Simulation summary

- CsMn2P2 [I4/mmm]: MACE-MPA-0 (machine-learned potential) cell volume V (10 atoms) 214.8 Å³
- Na5H4F [R-3m]: DFT-r2SCAN cell volume V (hexagonal axes) 400.5 Å³, number of formula units Z 3
- CdCl2-type nickel chloride [R-3m]: PBE+D3(BJ) volume of the conventional unit cell (hexagonal axes) 177.4 Å³, number of formula units Z 3
- Ta5Ga2Si [I4/mcm]: DFT-r2SCAN conventional cell volume 520.6 Å³, number of formula units Z 4
- Mg4SeTe3 [P-4m2]: PET-MAD-S 1.6 (machine-learned potential) unit cell volume 254.0 Å³, number of formula units Z 1
- Pb4SSe2Te [P2/m]: DFT-r2SCAN unit-cell volume 241.1 Å³, number of formula units Z 1
- LuTiSeO6 [P312]: SevenNet-l3i5 (machine-learned potential) unit cell volume (9 atoms) 107.4 Å³
- In2Ga2SSe3 [R3m]: BEEF-vdW conventional cell volume (hexagonal axes) 698.5 Å³, number of atoms in the cell 24
- KNiO2 [C2/m]: r²SCAN+U unit-cell volume (Z = 4) 274.6 Å³
- Ag3CuS2 [I4_1/a]: r²SCANh cell volume V (Z = 8) 926.9 Å³
- MoCo [Pm-3m]: DFT-r2SCAN volume of the unit cell (Z = 1) 26.95 Å³
- CrGeS2 [R-3m]: DFT-PBEsol (remark: not the ground state) unit-cell volume (hexagonal axes, Z = 3) 222.9 Å³, volume per atom 18.57 Å³